Calculated properties

Within r2SCAN, GaAl5 (space group Cmmm) is found to have an E_form of 0.03 eV per atom.

Sr3SbP (space group Pnma) was studied in r2SCAN+rVV10, where its Sb 5s electron count per atom (filled states) equals 1.8, its band center ε_5s − E_VBM of occupied Sb states equals -7.75 eV, its Sb 5p electron count per atom (filled states) equals 4.9, its band center ε_5p − E_VBM of occupied Sb states equals -0.84 eV, its P 3p electron count per atom (filled states) equals 5.0 and its band center ε_3p − E_VBM of occupied P states equals -0.92 eV.

Sr2HfSnO6 (space group P2_1/c) was studied in r2SCAN, where its principal component of the electric field gradient at the strontium site equals -4.32 ×10²¹ V/m², its strontium electric field gradient (EFG) asymmetry parameter equals 0.58, its magnitude of the Sr quadrupole coupling constant equals 31.9 MHz, its highest NQR transition frequency for Sr equals 5.16 MHz, its principal component of the electric field gradient at the hafnium site equals 1.95 ×10²¹ V/m² and its hafnium electric field gradient (EFG) asymmetry parameter equals 0.53.

Ni5AgZn6 (space group Cmmm) was studied in r2SCAN, where its electronic DOS at the Fermi energy equals 0.29 per eV per atom.

The (011) surface plane of BaSr3Co4O12 (space group P1) (top layer BaSr, then 2 O, from the bulk band edges) was studied in r2SCAN+U, where its surface electron affinity (EA) equals 2.66 eV.

tetragonal Fe2B was studied in HSE06, where its magnetic moment per atom equals 1.81 μ_B/atom. Experimentally, it has a saturation moment per atom of 1.28 μB (Al2Cu type, bulk magnetic measurements).

Er5Ni2In4 (space group Pbam) was studied in r2SCAN, where its mean Er Bader volume equals 17.5 Å^3, its mean Ni Bader volume equals 20.5 Å^3 and its mean In Bader volume equals 29.6 Å^3.

Er2CdGe2 (space group P4/mbm) was studied in r2SCAN, where its average net Bader charge per Er atom equals 1.50 e, its average net Bader charge per Cd atom equals -0.38 e and its average net Bader charge per Ge atom equals -1.31 e.

CuInZrSe3 (space group Cmcm) was studied in HSE06 + SOC, where its intrinsic carrier concentration ni at T = 600 K equals 5.5e+16 cm^-3 and its intrinsic carrier concentration ni at T = 900 K equals 1.4e+18 cm^-3.

Within r2SCAN, LaAu2(SO4)4 (space group C2/m) (T = 600 K) is found to have a median group velocity vg of the heat carriers in the direction of maximum thermal conductivity of 1.6 km s⁻¹ and a median heat-carrier lifetime in the most thermally conductive direction of 2.5 ps.

Within r2SCAN, Ti3ZnN (space group Cmcm) (remark: without LO-TO splitting) is found to have a maximum zone-center phonon frequency (no LO-TO splitting) of 613 cm⁻¹.

The (010) surface plane of (BF3)(PF3) (space group P2_12_12_1) was studied in r2SCAN+rVV10 (remark: perhaps lowered by a distortion), where its γ_surf equals 0.09 J/m².

Within r2SCAN+rVV10, amorphous Al–Ba–O (28.7 at.% Al, 14.1 at.% Ba and 57.2 at.% O) (remark: a learned potential made the glass) is found to have a constant-volume specific heat (harmonic approximation, 500 K) of 0.592 J/(g K) and a constant-volume specific heat (harmonic approximation, 600 K) of 0.617 J/(g K).

a TaNi2/CdS(10-10) Schottky junction was studied in r2SCAN, where its interface energy equals 0.85 J/m².

Within r2SCAN, YAl5 (space group P6322) is found to have a Re εr at 633 nm wavelength of -22 and an optical dielectric constant (imaginary part, 633 nm) of 35.

Ba2Ag2Ga3 (space group C2/m) was studied in r2SCAN, where its rigidity modulus equals 18.5 GPa, its Young's modulus (Y) equals 47.4 GPa, its Poisson ratio equals 0.28, its crystallographic density Dx equals 6.43 g/cc, its B equals 34.3 GPa and its AU equals 1.2.

MgHg2Be2ZnS6 (space group Cm) was studied in PBEsol, where its CBM effective mass equals 0.21 mₑ.

Within r2SCAN, YMg2Zn9 (space group R-3m) is found to have an incompressibility of 83 GPa.

Zn2Si2AsP3 (space group C2) was studied in r2SCAN, where its average vibrational frequency of the zinc atoms equals 155 cm⁻¹, its average vibrational frequency of the silicon atoms equals 354 cm⁻¹, its average vibrational frequency of the arsenic atoms equals 190 cm⁻¹ and its average vibrational frequency of the phosphorus atoms equals 316 cm⁻¹.

InAlP2 (space group P3m1) (at 1 GPa) was studied in r2SCAN (remark: without LO-TO splitting), where its maximum zone-center phonon frequency (no LO-TO splitting) equals 423 cm⁻¹.

Within r2SCAN+rVV10, C10H10ClNO (space group P2_1) is found to have a computed band gap of 2.19 eV.

β-AgI (space group P6_3mc) was studied in LDA, where its unit-cell edge length a equals 4.490 Å and its c equals 7.331 Å. In the lab, it shows a = 4.596, c = 7.5 Å (iodargyrite, zincite type, 298 K, X-ray diffraction).

Within r2SCAN, the (100) surface plane of Ti2VIn (space group P4/mmm) (top layer a half layer of Ti, then VIn) is found to have a local moment on the titanium atoms nearest the surface of 1.12 μ_B.

Within r2SCAN+rVV10, AgHgI2 (space group P-1) is found to have an effective mass of holes at 20° to the a-axis of 0.73 mₑ, a m*h (4° off [11−1]) of 0.99 mₑ and a m*h (9° off [1−1−1]) of 2.9 mₑ.